Simulation summary

NiCrSi [Pnma, No. 62] was studied in DFT-r2SCAN, where its volume of the unit cell equals 147.5 Å³ and its number of formula units Z equals 4. Within WC, AlInZr2 [I-4m2, No. 119] is found to have a conventional cell volume of 163.8 Å³, a number of atoms in the cell of 8 and a volume per atom of 20.47 Å³. PbSr [Cmcm, No. 63] was studied in DFT-PBE, where its cell volume equals 299.4 Å³ and its number of atoms in the cell equals 8. Within DFT (LDA), SnPbO2 [P4mm, No. 99] is found to have a cell volume of 70.51 Å³, a number of formula units Z of 1 and a volume per atom of 17.63 Å³. Mo3C2 [Pmn21, No. 31] was studied in DFT-r2SCAN, where its cell volume (10 atoms) equals 116.7 Å³. Within PET-OMat-S (machine-learned potential), Sn5Ge11 [Pm, No. 6] is found to have a volume of the unit cell of 445.3 Å³ and a number of atoms in the cell of 16. digallium trisulfide [R-3m, No. 166] was studied in rev-vdW-DF2, where its conventional cell volume (hexagonal axes) equals 285.8 Å³ and its number of formula units Z equals 3. Within DFT-PBE, Fe2Ni [P-3m1] is found to have a unit cell volume of 34.59 Å³ and a number of atoms in the cell of 3. SrMgOsO6 [P312] was studied in DFT-r2SCAN, where its volume of the conventional unit cell (Z = 1) equals 123.7 Å³. HfSSe [P3m1, No. 156] was studied in optB88-vdW, where its unit cell volume (3 atoms) equals 70.72 Å³ and its volume per atom equals 23.57 Å³. Within DFT-r2SCAN, CuLaN [P4/nmm, No. 129] is found to have a cell volume V (6 atoms) of 102.0 Å³ and a volume per atom of 17.00 Å³. Within DFT-PBE, TiSiC2 [P3m1, No. 156] is found to have a unit-cell volume (Z = 1) of 47.16 Å³. Within PET-OMAD-S (machine-learned potential), Li3Ag2Au4 [C2/m, No. 12] is found to have a unit-cell volume (18 atoms) of 283.8 Å³. Zn2BaS3 [Cc, No. 9] was studied in DFT-r2SCAN, where its unit-cell volume equals 2241 Å³ and its number of atoms in the cell equals 96. SrFe2O(BO3)2 [R-3] was studied in r²SCAN+U, where its unit cell volume (hexagonal axes, Z = 3) equals 546.5 Å³ and its volume per atom equals 15.18 Å³. AuLiCl2 [R-3m, No. 166] was studied in HSE06+D3, where its volume of the conventional unit cell (hexagonal axes) equals 243.7 Å³ and its number of formula units Z equals 3. Within DFT-r2SCAN, PbO [P4/nmm] is found to have a volume of the conventional unit cell of 84.80 Å³ and a number of formula units Z of 2. KCsAsH [P3m1, No. 156] was studied in DFT-PBEsol, where its volume of the conventional unit cell (4 atoms) equals 125.7 Å³. Within DFT-r2SCAN, cubic perovskite potassium bismuthate [Pm-3m, No. 221] is found to have a unit cell volume of 73.85 Å³ and a number of formula units Z of 1. AlV4GeC2 [P-6m2, No. 187] was studied in DFT-r2SCAN, where its conventional cell volume (Z = 1) equals 94.24 Å³ and its volume per atom equals 11.78 Å³. vanadium metal [Im-3m, No. 229] was studied in DFT-PBEsol, where its volume of the unit cell equals 25.86 Å³ and its number of atoms in the cell equals 2. Within MACE-MPA-0 (machine-learned potential), Rh5Pd [P4/mmm] is found to have a conventional cell volume of 86.01 Å³ and a number of formula units Z of 1. Within PBE+U, Mo2CrNaO8 [C2/c, No. 15] is found to have a unit-cell volume (48 atoms) of 562.6 Å³. Within DFT-r2SCAN, RuNa2H2F8 [C2/m, No. 12] is found to have a unit cell volume of 294.6 Å³ and a number of atoms in the cell of 26.